PBEsol run on Si2GeN4 (space group P21/m) finished: cell volume V = 155.0 Å³, number of atoms in the cell = 14